Calculated properties

r²SCAN+rVV10 gives CdZnSe2 (space group I-42d) a vibrational entropy (50 K) of 26.0 J/(mol K), a vibrational entropy (100 K) of 64.0 J/(mol K), a vibrational entropy (200 K) of 120.4 J/(mol K), a vibrational entropy (298 K) of 157.6 J/(mol K), a vibrational entropy (600 K) of 225.6 J/(mol K) and a vibrational entropy (1000 K) of 276.4 J/(mol K).
r2SCAN gives MgYPt2 (space group Fm-3m) a lowest optical phonon at the zone centre (negative if imaginary) of 68.09 cm⁻¹, a mean linear thermal expansion coefficient at 300 K of 14.80 10⁻⁶/K, a mean Grüneisen parameter at 300 K of 2.452, a heat capacity at constant pressure at 300 K of 100.20 J/(mol K) and an entropy at 298.15 K of 174.68 J/(mol K).
PBEsol+DMFT predicts that Cr3GaC2 (space group P63/mmc) has an electronic heat capacity coefficient γ of 22.230 mJ/(mol K²).
r2SCAN predicts that HfSi (space group Cmcm) has a lowest optical phonon at the zone centre (negative if imaginary) of 117.8 cm⁻¹, a mean linear thermal expansion coefficient at 300 K of 7.335 10⁻⁶/K, a mean Grüneisen parameter at 300 K of 1.639, a heat capacity at constant pressure at 300 K of 44.76 J/(mol K) and an entropy at 298.15 K of 54.04 J/(mol K).
PBEsol+DMFT gives NiTeSe (space group Pmn21) an electronic heat capacity coefficient γ of 4.095 mJ/(mol K²).
r2SCAN gives Fe4ZnGe (space group C2/m) an energy above hull of 43 meV/atom, a cohesive energy of 4.02 eV/atom, a states at Fermi level of 0.29 per eV per atom, an unenhanced Sommerfeld coefficient of 4.08 mJ/(mol K²) and a density of 8.14 g/cm³.
r2SCAN predicts that La6Ag3Ga (space group P21/m) has an energy above hull of 34 meV/atom, a cohesive energy of 3.78 eV/atom, a states at Fermi level of 0.83 per eV per atom, an unenhanced Sommerfeld coefficient of 19.6 mJ/(mol K²) and a density of 6.91 g/cm³.
PBEsol+DMFT gives VPtSe4 (space group C2/m) an electronic heat capacity coefficient γ of 37.500 mJ/(mol K²).
r2SCAN gives bulk Ag9In4 a volume change on forming from the elements of -6.21 %, a heat of formation of -70.3 kJ/mol and an energy above competing phases of -18 kJ/mol.
a learned potential, harmonic, at constant volume, on a structure that the potential relaxed and DFT didn't gives Fe3CoB4 (space group Pm) a harmonic heat capacity at 298 K by a learned potential of 144.0 J/(mol K).
r2SCAN predicts that Sc6MnCo5 (space group Immm) has an energy above hull of 13 meV/atom, a cohesive energy of 4.50 eV/atom, a states at Fermi level of 0.37 per eV per atom, an unenhanced Sommerfeld coefficient of 10.4 mJ/(mol K²) and a density of 5.33 g/cm³.
r²SCAN, harmonic, at constant volume gives Rb2ScSbSe4 (space group R-3m) a harmonic heat capacity at 298 K by r2SCAN of 193.6 J/(mol K).